First-principles data

[r2SCAN+rVV10] Zr(S₀.₇₄₃₅O₀.₂₅₆₅)₂ in P3̄m1, No. 164, random alloy: energy of mixing = 22.7 meV/atom, symmetric Margules parameter W = 0.179 eV per shared site, ρ_calc = 3.77 g/cm3, relative excess volume V^E/V_Vegard = 6.3 %
[r2SCAN] Ti0.75Hf0.25B2 in P6/mmm, random alloy: energy of mixing = 20.3 meV/atom, symmetric Margules parameter W = 0.325 eV per shared site, ρ_calc = 6.36 g/cm3, relative excess volume V^E/V_Vegard = 0.6 %
[r2SCAN+rVV10] Ge₀.₉₃₈V₀.₀₆₂S in Pnma, No. 62, random alloy: energy of mixing = 32.9 meV/atom, symmetric Margules parameter W = 1.124 eV per shared site, ρ_calc = 4.15 g/cm3
[r2SCAN+U] NiW₀.₈₇₅Mo₀.₁₂₅O₄ in P2/c, No. 13, random alloy: energy of mixing = -0.1 meV/atom, symmetric Margules parameter W = -0.004 eV per shared site, net magnetic spin moment μ_spin = 0.00 μB/atom, ρ_calc = 7.64 g/cm3, relative excess volume V^E/V_Vegard = -0.1 %